Simulation summary

At the r2SCAN level, InPdTh [P6̄2m, No. 189] shows a cell volume V of 210.1 Å³ and a number of atoms in the cell of 9.